r²SCAN gives InGa2NSb2 (Cm) an average distance from the N site to its 4 nearest neighbors of 2.120 angstrom.